First-principles data

K2BeS2 in Ibam; HSE06; theoretical least direct gap 4.52 eV
NaBiF6 in Fm-3m; HSE06; theoretical least direct gap 5.27 eV